First-principles data

Ti4Rh2N (Fd-3m) by r²SCAN -> states at the Fermi level per eV per atom of its element (Ti 3d) 1.28, states at the Fermi level per eV per atom of its element (Rh 4d) 0.60, states at the Fermi level per eV per atom of its element (N 2p) 0.053